## VTc₆Ge in P-6m2
DFT-r2SCAN results
unit cell volume: 112.5 Å³
number of atoms in the cell: 8

## Au₃In₂ in P-3m1
SevenNet-0 (machine-learned potential) results
unit cell volume (Z = 1): 111.6 Å³

## Ge₃SnO₈ in P2/m
SevenNet-0 (machine-learned potential) results
unit cell volume (12 atoms): 125.2 Å³

## willemite-II trisilicon tetranitride
PET-OMat-S+D3(BJ) (machine-learned potential) results
unit cell volume (Z = 4): 268.4 Å³

## Cd₃HgGe₂Te₈ in C2
PET-MAD-S 1.6 (machine-learned potential) results
unit cell volume: 990.3 Å³
number of formula units Z: 2

## Zr₂BN in Cmcm
r2SCAN+rVV10 results
unit cell volume (16 atoms): 205.1 Å³

## SnIr2O6 in Pbcn
r2SCAN+rVV10 results
unit cell volume (Z = 4): 394.6 Å³

## TaNbP₂ in P3m1
DFT-r2SCAN results
unit cell volume: 78.95 Å³
number of formula units Z: 1

## BaSrAg₂PAs in Imm2
HISS results
unit cell volume: 614.5 Å³
number of formula units Z: 4
volume per atom: 25.60 Å³

## YMnRh in Imma
DFT-r2SCAN results
unit cell volume (12 atoms): 217.3 Å³

## Ta3Rh3Cu4 in P3m1
DFT-PBEsol results
unit cell volume (10 atoms): 142.1 Å³
volume per atom: 14.21 Å³

## BiCuVO₆ in P1
r2SCAN+rVV10 results
unit cell volume (Z = 6): 695.0 Å³
volume per atom: 12.87 Å³

## SrCa₂SiO₅ in P2₁/c
DFT-r2SCAN results
unit cell volume: 498.2 Å³
number of formula units Z: 4
volume per atom: 13.84 Å³

## KGeP in R3m
HSE06+D3 results
unit cell volume (hexagonal axes): 214.4 Å³
number of formula units Z: 3

## orthorhombic BaSi2 in Pnma
DFT-PBEsol results
unit cell volume: 672.5 Å³
number of atoms in the cell: 24

## Hf₄CoNi₃Si₄ in Pm
DFT-r2SCAN results
unit cell volume (Z = 1): 172.0 Å³